Q: What does DFT (r2SCAN) give for LaSc4As5 (I4/m)?
A: The unit-cell volume (Z = 2) is 450.0 Å³.

Task: estimate the DFT (r2SCAN) result for La2MoN3 (Immm).
Answer: conventional cell volume (12 atoms) 190.2 Å³

Task: estimate the vdW-DF2 result for Hf2B (R3m).
Answer: conventional cell volume (hexagonal axes, 18 atoms) 303.4 Å³ and volume per atom 16.86 Å³

Q: What does PBE+D3(BJ) give for CdHgBr2I2 (P-4m2)?
A: The unit cell volume is 220.2 Å³, the number of formula units Z is 1 and the volume per atom is 36.70 Å³.

Q: What does PET-MAD-S 1.6 (machine-learned potential) give for MoW2Al (Imm2)?
A: The volume of the conventional unit cell (Z = 2) is 124.6 Å³.

Q: What does DFT-PBE give for TaNb2N3 (Pmn21)?
A: The unit-cell volume is 131.2 Å³, the number of atoms in the cell is 12 and the volume per atom is 10.94 Å³.

Task: estimate the DFT-PBEsol result for Li3PS4 (lithium orthothiophosphate) (I-42m).
Answer: volume of the unit cell 306.4 Å³, number of formula units Z 2 and volume per atom 19.15 Å³

Q: What does PET-MAD-S 1.6 (machine-learned potential) give for Y5ScSiSe3S2 (Cm)?
A: The unit cell volume (24 atoms) is 544.5 Å³.